Computed values

Within DFT-HSE06, Sr on La's site next to Y on La's site in hexagonal La2O3 (P-3m1) (remark: the host may rearrange around Sr_La–Y_La(+1); shallow levels aren't counted) is found to have an upper limit of the stable charge-state range of 1 e.
A pair made of a Si substitutional on Al and a vacancy on the O sublattice in corundum (Al₂O₃) was studied in DFT-HSE06 (remark: Si_Al–v_O can rearrange into a lower defect; shallow levels aren't counted), where its upper limit of the stable charge-state range equals 3 e.
Within DFT-HSE06, a pair made of a C antisite on the Si site and a C antisite on the Si site in 4H-SiC (P6₃mc, no. 186) (remark: shallow levels aren't counted) is found to have an upper limit of the stable charge-state range of 2 e and a most negative stable charge state of 0 e.
Within DFT-HSE06, a vacancy on the O sublattice in sinoite (Si₂N₂O) (remark: shallow levels aren't counted) is found to have an upper limit of the stable charge-state range of 2 e and a most negative stable charge state of -2 e.
A pair made of a N substitutional on O and a vacancy on the O sublattice in alpha-quartz GeO₂ was studied in DFT-HSE06 (remark: N_O–v_O(+2) has rearranged away from the named sites; a lower state of N_O–v_O(+2) may be missing; shallow levels aren't counted), where its upper limit of the stable charge-state range equals 2 e.
N on O's site next to N on O's site in alpha-quartz SiO2 (P3221) was studied in DFT-HSE06 (remark: the host may rearrange around N_O–N_O(+3); N_O–N_O(+3) may not be converged; shallow levels aren't counted), where its upper limit of the stable charge-state range equals 3 e.
Within DFT-HSE06, Mg on In's site next to Zn on In's site in bixbyite In2O3 (Ia-3) (remark: the host may rearrange around Mg_In–Zn_In(+1); shallow levels aren't counted) is found to have an upper limit of the stable charge-state range of 1 e.
Within DFT-HSE06, a vacancy of Te next to a vacancy of Te in zinc-blende CdTe (F-43m) (remark: shallow levels aren't counted) is found to have an upper limit of the stable charge-state range of 4 e and a most negative stable charge state of 0 e.
Within DFT-HSE06, a pair made of an Y substitutional on Hf and an Y substitutional on Hf in monoclinic HfO₂ (remark: the host may rearrange around Y_Hf–Y_Hf(+1); shallow levels aren't counted) is found to have an upper limit of the stable charge-state range of 1 e.